Simulation summary

Calculations on BiCrF6 (R-3, #148) with PBEsol+U yield a unit-cell volume (hexagonal axes, Z = 3) of 339.4 Å³ and a volume per atom of 14.14 Å³. With r2SCAN0, we obtain for NaH3Se2O6 (P21/c, #14) a unit-cell volume of 284.9 Å³ and a number of formula units Z of 2. Calculations on SnTa2O6 (P4, #75) with r2SCAN yield a unit-cell volume of 633.6 Å³ and a number of atoms in the cell of 45. Calculations on Pt3NiGe2Si2 (Pm) with PBE yield a cell volume V of 123.5 Å³ and a number of atoms in the cell of 8. With r2SCAN, we obtain for Hf3VC2N2 (P4mm) a unit cell volume of 92.75 Å³, a number of atoms in the cell of 8 and a volume per atom of 11.59 Å³. With PET-OMAD-S (machine-learned potential), we obtain for TiSe (P63/mmc, #194) a unit cell volume (Z = 2) of 65.91 Å³. With r2SCAN, we obtain for CaRhBi (Pnma, #62) a unit cell volume (Z = 4) of 277.4 Å³. Calculations on Y3GeTe2 (P-3m1, #164) with r2SCAN+SOC yield a volume of the unit cell (Z = 1) of 169.9 Å³. Calculations on CdZn3Se3Te (Cm) with r2SCAN yield a unit cell volume of 410.2 Å³ and a number of atoms in the cell of 16. With Stillinger-Weber (force field), we obtain for Cd4SSe2Te (P-4m2, #115) a cell volume V of 227.1 Å³, a number of formula units Z of 1 and a volume per atom of 28.39 Å³. Calculations on Pt2CuGa (P4/mmm) with PET-OMat-S (machine-learned potential) yield a volume of the conventional unit cell (4 atoms) of 57.46 Å³. Calculations on CoGaAl2O6 (R3, #146) with r2SCAN yield a volume of the unit cell (hexagonal axes, 30 atoms) of 263.7 Å³ and a volume per atom of 8.790 Å³. With PBEsol, we obtain for Sr2ZrSnO6 (P4/mmm, #123) a cell volume V (Z = 1) of 137.4 Å³. With r2SCAN, we obtain for GaAlO3 (Pna21, #33) a volume of the conventional unit cell of 384.4 Å³ and a number of formula units Z of 8. With PET-OMAD-S (machine-learned potential), we obtain for MgZn2S3 (P3m1, #156) a volume of the unit cell (Z = 1) of 121.7 Å³. Calculations on NaGdCu6O8 (Pm-3) with r2SCAN+U yield a conventional cell volume (16 atoms) of 171.5 Å³. Calculations on YZnPb (F-43m, #216) with PET-OMAD-S (machine-learned potential) yield a unit-cell volume of 295.4 Å³ and a number of atoms in the cell of 12. With PBEsol, we obtain for LiFeRh4Al6 (P4/mmm, #123) a volume of the unit cell (12 atoms) of 154.0 Å³ and a volume per atom of 12.83 Å³. Calculations on Cd3SeTe2 (I4/mmm, #139) with SevenNet-0 (machine-learned potential) yield a conventional cell volume of 329.9 Å³ and a number of atoms in the cell of 12. Calculations on Al3BP3Sb (P3m1) with MACE-MPA-0 (machine-learned potential) yield a unit-cell volume (Z = 1) of 162.3 Å³ and a volume per atom of 20.29 Å³. With rMS-RPBEl, we obtain for Zr3Rh2AuAl3 (P-62m) a volume of the conventional unit cell of 159.6 Å³ and a number of formula units Z of 1. Calculations on CsAu (Pm-3m, #221) with PBE+D3(BJ) yield a cell volume (Z = 1) of 76.59 Å³. With PBEsol, we obtain for Ba6MoWO12 (R-3, #148) a conventional cell volume (hexagonal axes) of 1081 Å³ and a number of formula units Z of 3. With r2SCAN, we obtain for Mg4PtCu (I422, #97) a unit-cell volume (Z = 2) of 217.8 Å³.